KHg2AlTe4 in #121
functional: r²SCAN+rVV10
volume of the conventional unit cell: 539.0 Å³
number of formula units Z: 2
volume per atom: 33.69 Å³

FrNa2LiCu2P2 in C2/m
functional: r²SCAN
volume of the conventional unit cell: 390.4 Å³
number of formula units Z: 2

Sr2CuWO6 in #225
functional: SevenNet-0 (machine-learned potential)
volume of the conventional unit cell: 516.9 Å³
number of formula units Z: 4

RbNaCuBr4 in P-1
functional: r²SCAN+U+rVV10
volume of the conventional unit cell: 428.8 Å³
number of atoms in the cell: 14

PtAu3Bi6 in #14
functional: r²SCAN+rVV10
volume of the conventional unit cell (Z = 2): 520.2 Å³

Au2HgSnSeTe3 in #8
functional: SG4
volume of the conventional unit cell: 492.3 Å³
number of formula units Z: 2
volume per atom: 30.77 Å³

InAl2Sb3 in #156
functional: WC
volume of the conventional unit cell: 184.3 Å³
number of atoms in the cell: 6
volume per atom: 30.72 Å³

AlGaSSe2 in #1
functional: PBEsol
volume of the conventional unit cell: 542.0 Å³
number of atoms in the cell: 20

LaNiAl in #12
functional: r²SCAN+rVV10
volume of the conventional unit cell: 247.2 Å³
number of formula units Z: 4

NiAl2 in #225
functional: MACE-MPA-0 (machine-learned potential)
volume of the conventional unit cell (12 atoms): 182.4 Å³
volume per atom: 15.20 Å³

Cs2K2PdPtC4 in #92
functional: r²SCAN
volume of the conventional unit cell (Z = 4): 1059 Å³

Sr2Pd in #139
functional: rMS-RPBEl
volume of the conventional unit cell (6 atoms): 219.6 Å³